DFT results

Formula	Space group	Method	Result
La2GeAt2	P-3m1	r2SCAN shifted to the HSE06 gap+SOC	zero-frequency electronic refractive index 3.47; electronic part of the relative permittivity (ε_el) 12.0; n(589 nm) 2.44; long-wavelength birefringence 0.696; 589 nm birefringence 0.786; E_onset (direct absorption, α = 1/μm) 0.67 eV
C16H14N2O10	P-1	r2SCAN+rVV10 shifted to the HSE06 gap	zero-frequency electronic refractive index 1.83; electronic part of the relative permittivity (ε_el) 3.34; n(589 nm) 1.92; long-wavelength birefringence 0.609; 589 nm birefringence 0.785; E_onset (direct absorption, α = 1/μm) 3.08 eV
antifluorite K2Se	Fm-3m	r2SCAN+rVV10 shifted to the HSE06 gap	zero-frequency electronic refractive index 1.81; electronic part of the relative permittivity (ε_el) 3.27; n(589 nm) 1.90; V_d 11; E_onset (direct absorption, α = 1/μm) 3.20 eV; calculated absorption threshold measured from the band-gap energy 0.14 eV
Ba2PbYCu3O7	Cm	r2SCAN shifted to the HSE06 gap	zero-frequency electronic refractive index 2.28; electronic part of the relative permittivity (ε_el) 5.20; n(589 nm) 2.44; long-wavelength birefringence 0.284; 589 nm birefringence 0.419; E_onset (direct absorption, α = 1/μm) 3.05 eV
CsHg2InBr4	P1	r2SCAN+rVV10 shifted to the HSE06 gap	zero-frequency electronic refractive index 2.04; electronic part of the relative permittivity (ε_el) 4.16; n(589 nm) 2.14; long-wavelength birefringence 0.084; 589 nm birefringence 0.129; V_d 12
RbTaTeO6	Imma	r2SCAN shifted to the HSE06 gap	zero-frequency electronic refractive index 1.88; electronic part of the relative permittivity (ε_el) 3.55; n(589 nm) 1.93; long-wavelength birefringence 0.087; 589 nm birefringence 0.099; V_d 31
LaAs3O9	Cmcm	r2SCAN shifted to the HSE06 gap	zero-frequency electronic refractive index 1.99; electronic part of the relative permittivity (ε_el) 3.98; n(589 nm) 2.04; long-wavelength birefringence 0.069; 589 nm birefringence 0.065; V_d 32
Y3BiO6	R-3	r2SCAN shifted to the HSE06 gap+SOC	zero-frequency electronic refractive index 2.10; electronic part of the relative permittivity (ε_el) 4.39; n(589 nm) 2.17; long-wavelength birefringence 0.007; 589 nm birefringence 0.017; V_d 19
RhTe6Cl3	R-3c	r2SCAN shifted to the HSE06 gap+SOC	zero-frequency electronic refractive index 3.26; electronic part of the relative permittivity (ε_el) 10.6; n(589 nm) 4.02; long-wavelength birefringence 0.221; 589 nm birefringence 0.383; E_onset (direct absorption, α = 1/μm) 1.61 eV
Ca2VF8	C2/m	r2SCAN+U shifted to the HSE06 gap	zero-frequency electronic refractive index 1.54; electronic part of the relative permittivity (ε_el) 2.37; n(589 nm) 1.55; long-wavelength birefringence 0.092; 589 nm birefringence 0.099; V_d 51
RaCeCuS3	Cmcm	r2SCAN+rVV10 shifted to the HSE06 gap	zero-frequency electronic refractive index 2.24; electronic part of the relative permittivity (ε_el) 5.04; n(589 nm) 2.32; long-wavelength birefringence 0.084; 589 nm birefringence 0.104; E_onset (direct absorption, α = 1/μm) 3.08 eV
AcRuO4Br	C2/m	r2SCAN shifted to the HSE06 gap	zero-frequency electronic refractive index 2.06; electronic part of the relative permittivity (ε_el) 4.23; n(589 nm) 2.21; long-wavelength birefringence 0.223; 589 nm birefringence 0.303; E_onset (direct absorption, α = 1/μm) 2.30 eV
LaRhO3	Imma	r2SCAN shifted to the HSE06 gap	zero-frequency electronic refractive index 2.70; electronic part of the relative permittivity (ε_el) 7.31; n(589 nm) 3.07; long-wavelength birefringence 0.098; 589 nm birefringence 0.182; E_onset (direct absorption, α = 1/μm) 2.38 eV
C15H15N5O4	P-1	r2SCAN+rVV10 shifted to the HSE06 gap	zero-frequency electronic refractive index 2.08; electronic part of the relative permittivity (ε_el) 4.33; n(589 nm) 3.53; long-wavelength birefringence 0.854; 589 nm birefringence 3.481; E_onset (direct absorption, α = 1/μm) 2.12 eV
Cs2KHTe	P4/mmm	r2SCAN+rVV10 shifted to the HSE06 gap	zero-frequency electronic refractive index 1.99; electronic part of the relative permittivity (ε_el) 3.94; n(589 nm) 2.11; long-wavelength birefringence 0.046; 589 nm birefringence 0.072; E_onset (direct absorption, α = 1/μm) 2.90 eV
Y3AuS6	P-1	r2SCAN shifted to the HSE06 gap	zero-frequency electronic refractive index 2.74; electronic part of the relative permittivity (ε_el) 7.53; n(589 nm) 3.36; long-wavelength birefringence 0.595; 589 nm birefringence 1.261; E_onset (direct absorption, α = 1/μm) 1.64 eV
Na3PmBi2Te6	C2/m	r2SCAN+rVV10 shifted to the HSE06 gap	zero-frequency electronic refractive index 3.21; electronic part of the relative permittivity (ε_el) 10.3; n(589 nm) 4.03; long-wavelength birefringence 0.291; 589 nm birefringence 0.720; E_onset (direct absorption, α = 1/μm) 2.44 eV
LiBi3S5	C2/m	r2SCAN shifted to the HSE06 gap	zero-frequency electronic refractive index 3.34; electronic part of the relative permittivity (ε_el) 11.2; n(589 nm) 4.13; long-wavelength birefringence 0.245; 589 nm birefringence 0.535; E_onset (direct absorption, α = 1/μm) 1.92 eV
K2Na4Co2O5	P42/mnm	r2SCAN+U shifted to the HSE06 gap	zero-frequency electronic refractive index 1.76; electronic part of the relative permittivity (ε_el) 3.11; n(589 nm) 1.82; long-wavelength birefringence 0.018; 589 nm birefringence 0.011; V_d 17
RbBa2USe5	Immm	r2SCAN+rVV10 shifted to the HSE06 gap	zero-frequency electronic refractive index 2.38; electronic part of the relative permittivity (ε_el) 5.66; n(589 nm) 2.84; long-wavelength birefringence 0.116; 589 nm birefringence 0.056; E_onset (direct absorption, α = 1/μm) 1.72 eV
C16H17ClO4	P-1	r2SCAN+rVV10 shifted to the HSE06 gap	zero-frequency electronic refractive index 1.72; electronic part of the relative permittivity (ε_el) 2.95; n(589 nm) 1.76; long-wavelength birefringence 0.294; 589 nm birefringence 0.332; V_d 24
langbeinite-type Tl2Mg2Mo3O12	-	r2SCAN shifted to the HSE06 gap	zero-frequency electronic refractive index 1.97; electronic part of the relative permittivity (ε_el) 3.87; n(589 nm) 2.02; V_d 27; E_onset (direct absorption, α = 1/μm) 5.24 eV; calculated absorption threshold measured from the band-gap energy 0.01 eV
ScOI	C2/m	r2SCAN+rVV10 shifted to the HSE06 gap	zero-frequency electronic refractive index 2.16; electronic part of the relative permittivity (ε_el) 4.68; n(589 nm) 2.24; long-wavelength birefringence 0.091; 589 nm birefringence 0.108; V_d 20
NaTiF4	Pbcn	r2SCAN+U shifted to the HSE06 gap	zero-frequency electronic refractive index 1.46; electronic part of the relative permittivity (ε_el) 2.14; n(589 nm) 1.47; long-wavelength birefringence 0.047; 589 nm birefringence 0.047; V_d 55
HoBe3As3	R-3	r2SCAN shifted to the HSE06 gap	zero-frequency electronic refractive index 3.35; electronic part of the relative permittivity (ε_el) 11.2; n(589 nm) 4.29; long-wavelength birefringence 0.332; 589 nm birefringence 0.657; E_onset (direct absorption, α = 1/μm) 1.63 eV
SrInPuBr6	P-31c	r2SCAN+rVV10 shifted to the HSE06 gap	zero-frequency electronic refractive index 1.83; electronic part of the relative permittivity (ε_el) 3.36; n(589 nm) 1.88; long-wavelength birefringence 0.032; 589 nm birefringence 0.035; E_onset (direct absorption, α = 1/μm) 2.88 eV
RbYHg2F8	C2/m	r2SCAN shifted to the HSE06 gap	zero-frequency electronic refractive index 1.59; electronic part of the relative permittivity (ε_el) 2.53; n(589 nm) 1.61; long-wavelength birefringence 0.014; 589 nm birefringence 0.016; V_d 47
C9H4OF4	P1	r2SCAN+rVV10 shifted to the HSE06 gap	zero-frequency electronic refractive index 1.76; electronic part of the relative permittivity (ε_el) 3.10; n(589 nm) 1.82; long-wavelength birefringence 0.583; 589 nm birefringence 0.677; V_d 17
C10H10FeN12O2	P21/c	r2SCAN+rVV10 shifted to the HSE06 gap	zero-frequency electronic refractive index 1.92; electronic part of the relative permittivity (ε_el) 3.67; n(589 nm) 2.02; long-wavelength birefringence 0.521; 589 nm birefringence 0.683; E_onset (direct absorption, α = 1/μm) 2.78 eV
RbCa2PuCl8	P2/m	r2SCAN+rVV10 shifted to the HSE06 gap	zero-frequency electronic refractive index 1.62; electronic part of the relative permittivity (ε_el) 2.61; n(589 nm) 1.63; long-wavelength birefringence 0.027; 589 nm birefringence 0.028; V_d 56